DFT results

| formula | space group | case | theory | remark | (0/-2) CTL above the VBM [eV] | (0/-2) CTL below the CBM [eV] |
|---|---|---|---|---|---|---|
| Ag1 Sc1 Se2 | P3̄m1, no. 164 | antisite silver on the scandium sublattice (Ag_Sc) | r²SCAN with HSE06 band edges | further charges may be stable | 0.19 | 1.33 |